First-principles data

cubic SrPb$_{3}$ [Pm-3m] by SCAN (remark: doubtful: it includes the strain energy of another functional's geometry) → alloy formation energy referenced to the Fm-3m phases of strontium and lead -502.2 meV atom⁻¹